Cs3CuPb2Ge2 (space group No. 59)
functional: r²SCAN+rVV10
rigidity modulus: 9 GPa
Young's modulus E: 22 GPa